Formula & Space group & System & Method & Result \\
\hline
MnRh$_4$AuGa$_2$ intermetallic & P4/mmm & - & r2SCAN & 3d orbital population per Mn atom (occupied states) 5.5; centroid of the occupied Mn 3d PDOS (E$_F$ = 0) -2.64 eV; 4d orbital population per Rh atom (occupied states) 8.4; centroid of the occupied Rh 4d PDOS (E$_F$ = 0) -2.37 eV; 5d orbital population per Au atom (occupied states) 9.6; centroid of the occupied Au 5d PDOS (E$_F$ = 0) -4.74 eV \\
Zn$_3$TeS$_2$ & Cc & S$_{Zn}$ center, at (0.04, 0.4, 0.03), Wyckoff 4a & r2SCAN with HSE06 band edges & emission bandwidth at 300 K for electron capture by a center of charge -1 0.31 eV \\
ScTi$_2$V intermetallic & P4/mmm & - & r2SCAN & scandium 3d density of states at the Fermi energy per eV per scandium atom 0.53; titanium 3d density of states at the Fermi energy per eV per titanium atom 0.77; vanadium 3d density of states at the Fermi energy per eV per vanadium atom 0.54 \\
SrPd$_6$Al$_{12}$ intermetallic & R-3m & - & r2SCAN & size of the Pd NMR quadrupolar coupling C$_Q$ 32.5 MHz; highest NQR transition frequency for Pd 8.80 MHz \\
Cd$_2$ZnTe$_2$Se & Cmc2$_1$ & - & r2SCAN with spin–orbit coupling & conductivity-to-relaxation-time ratio (undoped, a direction, 600 K) 3.6e-05 ×10¹⁸ per Ω m s; conductivity-to-relaxation-time ratio (undoped, a direction, 900 K) 0.0030 ×10¹⁸ per Ω m s; intrinsic σ/τ along b at 600 K 3.4e-05 ×10¹⁸ per Ω m s; intrinsic σ/τ along b at 900 K 0.0029 ×10¹⁸ per Ω m s; relaxation-time-normalized electrical conductivity of the undoped crystal parallel to the c axis at 600 K 3.6e-05 ×10¹⁸ per Ω m s; relaxation-time-normalized electrical conductivity of the undoped crystal parallel to the c axis at 900 K 0.0031 ×10¹⁸ per Ω m s \\
NdMg$_{12}$ intermetallic & I4/mmm & - & r2SCAN & 5d orbital population per Nd atom (occupied states) 3.0; centroid of the occupied Nd 5d PDOS (E$_F$ = 0) -1.16 eV \\
titanium gallium antimonide Ti$_{10}$GaSb$_6$ & P-31m & - & r2SCAN & size of the Sb NMR quadrupolar coupling C$_Q$ 123 MHz; highest NQR transition frequency for Sb 33.8 MHz \\
C$_6$H$_8$O$_4$ & P-1 & - & r2SCAN+rVV10 & conduction-band density-of-states effective mass 6.6 m0; electron effective density of states (Nc) at 300 K 4.3e+20 cm^-3; energy difference between the first and second conduction bands 2.90 eV; hole effective mass m$_h$* 5.1 m0; hole DOS effective mass 4.5 m0; N$_V$ (300 K) 2.4e+20 cm^-3 \\